Computed values

Li2MgBr3Cl [Amm2] / PET-OMat-S (machine-learned potential) / unit-cell volume 326.2 Å³ / number of atoms in the cell 14 / volume per atom 23.30 Å³
LiTiNO [Pmmn] / BLYP / unit-cell volume 77.33 Å³ / number of formula units Z 2 / volume per atom 9.666 Å³